When CuNi2 (space group C2/c) is calculated with EAM (force field), the volume of the unit cell is 136.0 Å³, the number of atoms in the cell is 12 and the volume per atom is 11.34 Å³.

When TiV2AlC2 (space group P63/mmc) is calculated with PBE, the unit cell volume (Z = 2) is 138.0 Å³.

We ran PBEsol+D3 on Al2GaP2Sb (space group I-4m2) and found that its cell volume V is 273.8 Å³ and its number of formula units Z is 2.

When Fe2SiP (space group Pmc2_1) is calculated with PBEsol, the conventional cell volume (8 atoms) is 88.01 Å³.

When ordered Zr0.5Ti0.5O2 (space group I4_1/amd) is calculated with PBEsol, the unit cell volume (24 atoms) is 292.9 Å³.

When ordered Na0.25Li0.75Cl (space group Pm-3m) is calculated with LDA, the cell volume (8 atoms) is 135.0 Å³ and the volume per atom is 16.88 Å³.

We ran r2SCAN on Pb2GeSiP4 (space group I-4) and found that its volume of the conventional unit cell is 371.9 Å³ and its number of atoms in the cell is 16.

When SrCaTiPtO6 (space group I-4) is calculated with r2SCAN0, the cell volume (20 atoms) is 230.1 Å³ and the volume per atom is 11.50 Å³.

When In4Sn4BiSb3 (space group P3m1) is calculated with MACE-MPA-0 (machine-learned potential), the unit cell volume is 364.8 Å³ and the number of atoms in the cell is 12.

When Ru3NbSi4 (space group R3) is calculated with PBEsol, the conventional cell volume (hexagonal axes, Z = 3) is 324.2 Å³.

We ran rev-vdW-DF2 on TiVSnS6 (space group R3) and found that its unit cell volume (hexagonal axes, Z = 3) is 540.6 Å³.

We ran PBEsol on SiC3 (space group R3m) and found that its volume of the conventional unit cell (hexagonal axes, 12 atoms) is 96.44 Å³ and its volume per atom is 8.037 Å³.

When NbRuO4 (space group Cmmm) is calculated with SevenNet-0 (machine-learned potential), the unit-cell volume is 139.1 Å³ and the number of atoms in the cell is 12.

We ran SevenNet-l3i5 (machine-learned potential) on CoCr8 (space group I4/mmm) and found that its volume of the conventional unit cell is 207.8 Å³, its number of formula units Z is 2 and its volume per atom is 11.54 Å³.

When Ca4SrBa3Si4 (space group Pm) is calculated with PBEsol, the volume of the unit cell is 376.2 Å³ and the number of formula units Z is 1.

We ran r2SCAN+rVV10 on Hf2LiTe3 (space group P6_3/mmc) and found that its unit-cell volume (12 atoms) is 283.9 Å³.

We ran r2SCAN on iridium tetrafluoride (IrF4) (space group Fdd2) and found that its conventional cell volume is 512.7 Å³ and its number of atoms in the cell is 40.

We ran PET-OMAD-S (machine-learned potential) on TiZn7 (space group Fm-3m) and found that its volume of the conventional unit cell is 458.5 Å³ and its number of formula units Z is 4.

We ran PBE on Cs2Ag2TiTe4 (space group P42/nnm) and found that its unit-cell volume is 673.4 Å³, its number of formula units Z is 2 and its volume per atom is 37.41 Å³.

We ran r2SCAN+rVV10 on Gd4PbSe3 (space group I4/mmm) and found that its volume of the conventional unit cell is 420.3 Å³ and its number of atoms in the cell is 16.

We ran r2SCAN on TaNbPdNi (space group P4mm) and found that its volume of the conventional unit cell (4 atoms) is 61.67 Å³.

When cubic sodium sulfide is calculated with r2SCAN+rVV10, the cell volume V is 272.6 Å³ and the number of atoms in the cell is 12.

When wurtzite mercury telluride (space group P6_3mc) is calculated with r2SCAN+rVV10, the conventional cell volume is 139.1 Å³, the number of formula units Z is 2 and the volume per atom is 34.78 Å³.

We ran r2SCAN+rVV10 on AlIr2Ni2NaRbSi3 (space group P4mm) and found that its unit-cell volume (Z = 1) is 181.4 Å³.

We ran r2SCAN+rVV10 on CuGeSiP3 (space group Cc) and found that its unit-cell volume is 439.4 Å³ and its number of formula units Z is 4.

When PbSiGe2 (space group P-4m2) is calculated with PET-MAD-S 1.6 (machine-learned potential), the volume of the conventional unit cell is 105.1 Å³ and the number of atoms in the cell is 4.

When RuV10 (space group C2/m) is calculated with r2SCAN, the unit cell volume (22 atoms) is 290.3 Å³.

When WMnScO6 (space group C2/c) is calculated with PBE+U, the conventional cell volume is 423.4 Å³ and the number of atoms in the cell is 36.

When GaAlB3N5 (space group R3m) is calculated with r2SCAN, the volume of the conventional unit cell (hexagonal axes) is 235.5 Å³, the number of formula units Z is 3 and the volume per atom is 7.851 Å³.

We ran MACE-MPA-0 (machine-learned potential) on Mg3Cu2O5 (space group Immm) and found that its cell volume V (20 atoms) is 193.5 Å³.

When wurtzite AlP (space group P63mc) is calculated with r2SCAN, the volume of the conventional unit cell (Z = 2) is 82.28 Å³.

When Hf4CN3 (space group Cmmm) is calculated with PBEsol, the volume of the conventional unit cell is 184.8 Å³, the number of formula units Z is 2 and the volume per atom is 11.55 Å³.